According to r²SCAN, the strontium hafnium ruthenium oxide Sr3HfRuO7 (I4mm, tetragonal) has a spin polarisation of current of -54 %.